{"compound": "In₄LaNi", "space_group": "No. 51", "method": "r2SCAN meta-GGA", "first-neighbor distance r(Ni–In) [Å]": 2.56, "first-neighbor distance r(La–Ni) [Å]": 3.22}
{"compound": "C10H12CdN2O8S2", "space_group": "P21/c", "method": "r2SCAN+rVV10", "first-neighbor distance r(H–O) [Å]": 0.98, "first-neighbor distance r(H–C) [Å]": 1.08, "first-neighbor distance r(N–C) [Å]": 1.34, "d_NN(C–C) [Å]": 1.39, "first-neighbor distance r(O–S) [Å]": 1.46, "first-neighbor distance r(Cd–O) [Å]": 2.29}
{"compound": "AmBO₅Si", "space_group": "No. 144", "method": "r2SCAN meta-GGA", "first-neighbor distance r(B–O) [Å]": 1.44, "first-neighbor distance r(Si–O) [Å]": 1.60, "first-neighbor distance r(Am–O) [Å]": 2.32}
{"compound": "Li2V6O15", "space_group": "C2/m", "method": "r2SCAN+U", "first-neighbor distance r(V–O) [Å]": 1.60, "first-neighbor distance r(Li–O) [Å]": 1.91}
{"compound": "CCoLa₂Pt", "space_group": "No. 123", "method": "r2SCAN meta-GGA", "first-neighbor distance r(Co–C) [Å]": 1.81, "first-neighbor distance r(La–C) [Å]": 2.65, "first-neighbor distance r(La–Pt) [Å]": 3.21}
{"compound": "In₂Se", "space_group": "No. 12", "method": "r2SCAN+rVV10", "first-neighbor distance r(In–Se) [Å]": 2.75}
{"compound": "CFe₂GaRu", "space_group": "No. 123", "method": "r2SCAN meta-GGA", "first-neighbor distance r(Fe–C) [Å]": 1.91, "first-neighbor distance r(Ru–C) [Å]": 2.02, "first-neighbor distance r(Ru–Ga) [Å]": 2.70}
{"compound": "Y2Ag3Sn", "space_group": "Fmmm", "method": "r2SCAN meta-GGA", "d_NN(Ag–Ag) [Å]": 2.71, "first-neighbor distance r(Ag–Sn) [Å]": 2.74, "first-neighbor distance r(Y–Ag) [Å]": 3.20}
{"compound": "Cl₆MgNdTl", "space_group": "No. 163", "method": "r2SCAN+rVV10", "first-neighbor distance r(Mg–Cl) [Å]": 2.51, "first-neighbor distance r(Nd–Cl) [Å]": 2.74, "first-neighbor distance r(Tl–Cl) [Å]": 3.16}
{"compound": "AgScSeSrTe₂", "space_group": "No. 63", "method": "r2SCAN+rVV10", "first-neighbor distance r(Ag–Se) [Å]": 2.61, "first-neighbor distance r(Ag–Te) [Å]": 2.72, "first-neighbor distance r(Sc–Se) [Å]": 2.89, "first-neighbor distance r(Sr–Se) [Å]": 3.15}
{"compound": "KNa₂O₂Rb", "space_group": "No. 164", "method": "r2SCAN meta-GGA", "first-neighbor distance r(Na–O) [Å]": 2.28, "first-neighbor distance r(K–Na) [Å]": 2.91, "first-neighbor distance r(Rb–O) [Å]": 3.10}
{"compound": "YSc3Ag2", "space_group": "Pmc21", "method": "r2SCAN meta-GGA", "first-neighbor distance r(Sc–Ag) [Å]": 2.73, "first-neighbor distance r(Y–Ag) [Å]": 2.92}